r²SCAN run on intermetallic NbCu2CoAl2 (space group Pmma, No. 51), -1% [010] uniaxial strain finished: maximum first-shell bond length around copper = 3.090 Å, average Poisson strain = 0.396 %
r²SCAN run on MgCu2SiS4 (space group Pmn21), +0.5% biaxial strain in the (001) plane finished: maximum first-shell bond length around copper = 2.327 Å, relative change in the (001) interplanar spacing = -0.347 %